RbScSe2O6 (P6_3mc, #186) by r2SCAN → S_vib(50 K) 31 J/(mol K), S_vib(100 K) 85 J/(mol K), S_vib(200 K) 178 J/(mol K), S_vib(298 K) 249 J/(mol K), S_vib(600 K) 400 J/(mol K), S_vib(1000 K) 521 J/(mol K)
B20 chromium monogermanide (CrGe) by PBEsol+DMFT → coefficient of the T-linear term in the electronic heat capacity 13.300 mJ/(mol K²)
K2Zn3O4 (C2/c) by r2SCAN → heat capacity at constant volume (50 K) 45.0 J/(mol K), heat capacity at constant volume (100 K) 102.6 J/(mol K), heat capacity at constant volume (200 K) 164.7 J/(mol K), heat capacity at constant volume (298 K) 190.8 J/(mol K), heat capacity at constant volume (600 K) 215.1 J/(mol K), heat capacity at constant volume (1000 K) 220.5 J/(mol K)
GaRhCoMo (P4/nmm, #129), 1:1 superlattice by PBEsol+DMFT → coefficient of the T-linear term in the electronic heat capacity 17.004 mJ/(mol K²)